V-Co-Ni-Al compound VCoNiAl (F-43m); r²SCAN+SOC; mL(V) with spins along the a direction: 0.002 μB; mL(Co) with spins along the a direction: 0.031 μB; mL(Ni) with spins along the a direction: 0.025 μB
Mg-Hf-Fe compound MgHfFe4 (F-43m); r²SCAN+SOC; mL(Hf) with spins along the a direction: -0.046 μB; mL(Fe) with spins along the a direction: 0.050 μB
Mg2In3CrS8 (R-3m); r²SCAN+SOC; orbital moment μL of Cr for spins parallel to the c axis: -0.022 μB
V-Cr-Co compound V3Cr2Co (P4/mmm); r²SCAN+SOC; orbital moment μL of Co for spins parallel to the c axis: 0.031 μB; mL(Cr) with spins along the a direction: -0.007 μB; mL(Co) with spins along the a direction: 0.028 μB
Co4Ni4Ir (I4/mmm); r²SCAN+SOC; orbital moment μL of Co for spins parallel to the c axis: 0.077 μB; mL(Co) with spins along the a direction: 0.074 μB
potassium tetraperoxochromate(V) (I-42m); r²SCAN+SOC; orbital moment μL of Cr for spins parallel to the c axis: -0.022 μB; mL(Cr) with spins along the a direction: -0.008 μB
Cu2ZnMnTe4 (copper zinc manganese telluride) (I-42m); r²SCAN+SOC; orbital moment μL of Cu for spins parallel to the c axis: 0.003 μB; mL(Cu) with spins along the a direction: 0.004 μB
LaCr4C4 (lanthanum chromium carbide) (I4/m); r²SCAN+SOC; orbital moment μL of Cr for spins parallel to the c axis: -0.007 μB